crystal, symmetry, functional, result
TiNiAgAl, F-43m, r2SCAN+rVV10, unit cell volume 227.0 Å³; number of formula units Z 4
AgSbGa2S5, P3m1, rev-vdW-DF2, unit cell volume 198.3 Å³; number of atoms in the cell 9; volume per atom 22.03 Å³
Sr4AsNbO8, "C2/m, #12", DFT (PBE), unit-cell volume 426.9 Å³; number of formula units Z 2
molybdenum tungsten oxide (MoW2O9), "Cmmm, #65", r2SCAN meta-GGA, unit cell volume 357.9 Å³; number of formula units Z 2
intermetallic Li2Pd, "P6/mmm, #191", r2SCAN meta-GGA, unit-cell volume 41.76 Å³; number of atoms in the cell 3
intermetallic ZrCoPtZn, "F-43m, #216", HSE06 hybrid DFT, unit-cell volume 250.9 Å³; number of formula units Z 4; volume per atom 15.68 Å³
CaCu2GeSi, I4mm, r2SCAN+D3(BJ)-ATM, cell volume 163.9 Å³; number of atoms in the cell 10; volume per atom 16.39 Å³
intermetallic Ni2AgAl3, "P3m1, #156", DFT (PBEsol), cell volume V 82.29 Å³; number of formula units Z 1
elemental silicon-XII, -, PET-OMAD-S (machine-learned potential), cell volume V (hexagonal axes) 423.0 Å³; number of atoms in the cell 24
Bi2O2S, I4/mmm, SevenNet-0 (machine-learned potential), volume of the conventional unit cell (Z = 2) 181.1 Å³
BeZnSeTe, "R3m, #160", MACE-MPA-0 (machine-learned potential), volume of the unit cell (hexagonal axes) 279.1 Å³; number of formula units Z 3
Bi2NiMnO6 (bismuth nickel manganese oxide), "C2/c, #15", r2SCAN+U, cell volume 469.6 Å³; number of atoms in the cell 40